Calculated properties

In4Au5Pd2 [P2/m] was studied in r²SCAN, where its energy above the convex hull equals 59 meV atom⁻¹, its E_coh equals 3.44 eV atom⁻¹, its Fermi-level density of states equals 0.22 per eV per atom, its band value of the electronic specific heat coefficient equals 5.6 mJ/(mol K²), its mass density equals 13.35 g/cm^3 and its E_form (SOC) equals -0.264 eV atom⁻¹.